Simulation summary

Mn4SrS8 (R-3m); r²SCAN; principal component of the electric field gradient at the strontium site -8.39 ×10²¹ V/m²; EFG asymmetry (Sr) 0.00; magnitude of e²qQ/h at the Sr site 61.9 MHz; highest nuclear quadrupole resonance frequency of strontium 10.3 MHz
HfCs2I4Br2 (C2/m); r2SCAN+rVV10; principal component of the electric field gradient at the cesium site -1.26 ×10²¹ V/m²; EFG asymmetry (Cs) 0.56; magnitude of e²qQ/h at the Cs site 0.104 MHz; highest nuclear quadrupole resonance frequency of cesium 0.022 MHz; principal component of the electric field gradient at the hafnium site -13.2 ×10²¹ V/m²; EFG asymmetry (Hf) 0.09
Ga2CrTi3C2 (P3m1); r²SCAN; principal component of the electric field gradient at the chromium site 1.10 ×10²¹ V/m²; EFG asymmetry (Cr) 0.98; magnitude of e²qQ/h at the Cr site 3.99 MHz; highest nuclear quadrupole resonance frequency of chromium 2.30 MHz
Ba12RhAu6 (R-3); r²SCAN; principal component of the electric field gradient at the rhodium site -3.43 ×10²¹ V/m²; EFG asymmetry (Rh) 0.00
Ac2GaSi (P21/m); r²SCAN; principal component of the electric field gradient at the silicon site -1.84 ×10²¹ V/m²; EFG asymmetry (Si) 0.91
Sc3CeRb4Te8 (R-3m); r2SCAN+rVV10; principal component of the electric field gradient at the scandium site -0.46 ×10²¹ V/m²; EFG asymmetry (Sc) 0.65; magnitude of e²qQ/h at the Sc site 2.44 MHz; highest nuclear quadrupole resonance frequency of scandium 0.500 MHz
Ca2Li2Si2O7 (P6122); r²SCAN; principal component of the electric field gradient at the lithium site 0.111 ×10²¹ V/m²; EFG asymmetry (Li) 0.92; magnitude of e²qQ/h at the Li site 0.107 MHz; highest nuclear quadrupole resonance frequency of lithium 0.061 MHz; principal component of the electric field gradient at the silicon site 3.78 ×10²¹ V/m²; EFG asymmetry (Si) 0.25
Fe2Sr2OSe2F2 (I4/mmm); r²SCAN; principal component of the electric field gradient at the oxygen site -4.93 ×10²¹ V/m²; EFG asymmetry (O) 0.09; magnitude of e²qQ/h at the O site 3.05 MHz; highest nuclear quadrupole resonance frequency of oxygen 0.913 MHz; principal component of the electric field gradient at the selenium site -3.27 ×10²¹ V/m²; EFG asymmetry (Se) 0.00
Rb2B2S5 (Pnma); r2SCAN+rVV10; principal component of the electric field gradient at the rubidium site -3.97 ×10²¹ V/m²; EFG asymmetry (Rb) 0.35; magnitude of e²qQ/h at the Rb site 12.8 MHz; highest nuclear quadrupole resonance frequency of rubidium 6.53 MHz
SnZn2SrGe (I4mm); r²SCAN; principal component of the electric field gradient at the strontium site 1.92 ×10²¹ V/m²; EFG asymmetry (Sr) 0.00; magnitude of e²qQ/h at the Sr site 14.1 MHz; highest nuclear quadrupole resonance frequency of strontium 2.36 MHz; principal component of the electric field gradient at the zinc site -2.22 ×10²¹ V/m²; EFG asymmetry (Zn) 0.05
AuCuRb2Br2Cl4 (I4/mmm); r2SCAN+rVV10; principal component of the electric field gradient at the chlorine site 25.7 ×10²¹ V/m²; EFG asymmetry (Cl) 0.04; magnitude of e²qQ/h at the Cl site 50.8 MHz; highest nuclear quadrupole resonance frequency of chlorine 25.4 MHz
NpZnPb2O6 (P21/c); r2SCAN+U; principal component of the electric field gradient at the lead site -10.4 ×10²¹ V/m²; EFG asymmetry (Pb) 0.07; principal component of the electric field gradient at the zinc site -1.72 ×10²¹ V/m²; EFG asymmetry (Zn) 0.98; magnitude of e²qQ/h at the Zn site 5.08 MHz; highest nuclear quadrupole resonance frequency of zinc 1.35 MHz